Simulation summary

C1 Sb1 V2 (P6₃/mmc, no. 194) by r2SCAN -> largest spin moment within a sphere 0.69 μB
R-3c IrF3(11-20) on P42/mnm TiO2(100) by r²SCAN+rVV10 -> work of separation 2.66 J/m², shortest distance across 1.98 Å, interface dipole 1.03 eV
Au4 Ga1 In2 Sr2 Zn1 (C222, no. 21) by MACE-MPA-0 (machine-learned potential) -> lowest optical phonon at the zone centre (negative if imaginary) 29.57 cm⁻¹
F6 Fe1 La1 (Fm-3m, no. 225) by HSE06 -> sizes of the largest moments within atomic spheres (Fe) 4.15 μB
orthorhombic NiGe (Pnma) by MACE-MPA-0 (machine-learned potential) -> lowest optical phonon at the zone centre (negative if imaginary) 96.12 cm⁻¹
C₁₆H₈F₃NS₃ (P-1, no. 2) by r²SCAN+SOC -> valence spin splitting 0.00 meV, valence spin splitting coefficient α 0.00 eV Å, conduction spin splitting 0.00 meV, conduction spin splitting coefficient α 0.00 eV Å
Ba1 Br6 Ge2 (C2/m, no. 12) by HSE06 -> calculated least direct gap 2.68 eV, calculated band gap with spin-orbit coupling 2.65 eV
As1 Ga6 N4 P1 (P3m1, no. 156) by PBEsol -> lowest optical phonon at the zone centre (negative if imaginary) 43.78 cm⁻¹
Fr1 I2 Tl1 (R-3m, no. 166) by r2SCAN -> static permittivity 9.8
chalcopyrite CuGaS2 (I-42d) by r²SCAN+SOC -> undoped conductivity over relaxation time (900 K) 0.0028 ×10¹⁸ per Ω m s
zinc silicate (I-42d, no. 122), O 1s core level by HSE06 -> binding energy from the valence band top 527.33 eV
Ag2SbBS4 (Pmn21) by HSE06 -> calculated band gap 1.91 eV
Cs1 N1 O26 Sb2 W6 (R3, no. 146) by r²SCAN+U -> shear modulus 65 GPa, Young's modulus 164 GPa
LiZnTiF7 (R3) by r2SCAN -> volume 17.7 Å³ per atom
Ba1 Ni1 Te3 Y1 (C2/m, no. 12) by r²SCAN+rVV10 -> volume 30.5 Å³ per atom
iridium diselenide (Pnma, no. 62), at the r2SCAN geometry by TASK -> calculated least direct gap 0.76 eV
Zr5Co2In4 (Pbam) by r2SCAN -> states at the Fermi level per eV per atom of its element (Zr 4d) 0.44, states at the Fermi level per eV per atom of its element (Co 3d) 0.25, states at the Fermi level per eV per atom of its element (In 5s) 0.012, states at the Fermi level per eV per atom of its element (In 5p) 0.11
Ca7 N6 Sn1 (Ibam, no. 72) by r2SCAN -> mean on site force constant (Ca) 122 N/m, mean on site force constant (Sn) 365 N/m, mean on site force constant (N) 144 N/m
Cu2 S3 Sr2 (C2/m, no. 12) by r2SCAN -> elastic constant (C11) 76.1 GPa, elastic constant (C12) 34.0 GPa, elastic constant (C13) 23.6 GPa, elastic constant (C22) 137 GPa, elastic constant (C23) 17.9 GPa, elastic constant (C33) 75.7 GPa
As1 Ba2 Ga1 O1 (P2₁/m, no. 11) by r²SCAN+rVV10 -> elastic constant (C46) 6.2 GPa
In2 Mg1 Se6 Zn2 (P1, no. 1), (100) in-plane biaxial strain of -2% by HSE06 -> calculated band gap 1.91 eV
Ag6 F8 Rh1 (R-3m, no. 166) by r2SCAN -> states at the Fermi level per eV per atom of its element (Ag 4d) 0.061, states at the Fermi level per eV per atom of its element (Rh 4d) 0.27, states at the Fermi level per eV per atom of its element (F 2p) 0.10
C₅H₄MgN₂O₅ (P2₁, no. 4) by r²SCAN+rVV10 -> hole mass (along b) 4.4 m_e, hole mass (at 5° from a) 14 m_e, hole mass (at 5° from the normal to the ab plane) 19 m_e
Bi4 S3 Se3 (Pmc2₁, no. 26), Sn_{Bi} center, 2a site at x = 0, y = 0.09, z = 0, growth conditions giving the lowest defect formation energy by r²SCAN+rVV10 with HSE06 band edges (remark: further charges may be stable) -> formation energy with Fermi level at valence band top (charge +1) 0.01 eV, formation energy with Fermi level at valence band top (charge 0) 0.71 eV, formation energy with Fermi level at valence band top (charge -1) 1.38 eV
As1 Mo1 Na1 O6 (Pca2₁, no. 29) by r²SCAN shifted to the HSE06 gap -> refractive index at long wavelengths 1.89, electronic permittivity 3.58, refractive index at 589 nm 1.94, birefringence at long wavelengths 0.110, birefringence at 589 nm 0.115, Abbe number 25
La4 N2 Se3 (C2/c, no. 15), C_{N} center by r²SCAN+rVV10 with HSE06 band edges -> transition level above valence band (+3/+2) 1.48 eV, transition level below conduction band (+3/+2) 0.91 eV
As1 Bi1 Hf2 (R-3m, no. 166) by r²SCAN+rVV10 -> volume 22.5 Å³ per atom
Ag4 Al3 In1 Sr2 (P-4m2, no. 115) by r2SCAN -> reflectance (450 nm) 65 %, reflectance (550 nm) 74 %, reflectance (633 nm) 73 %, reflectance (650 nm) 74 %
Ge1 K1 S5 Ta1 (P-1, no. 2) by r2SCAN -> elastic constant (C11) 20.3 GPa, elastic constant (C12) 11.6 GPa, elastic constant (C13) 17.0 GPa, elastic constant (C22) 72.0 GPa, elastic constant (C23) 11.1 GPa, elastic constant (C33) 37.8 GPa
Li8Ba16Sc8AlSi15 (P1) by r2SCAN (remark: the magnetic order is undecided) -> net moment 0.02 μB per atom
Ti4CdAg (Pmmn) by HSE06 -> lowest optical phonon at the zone centre (negative if imaginary) 59.20 cm⁻¹
Ag3MgF6 (P21/c) by r2SCAN -> Curie Weiss temperature 5.2 K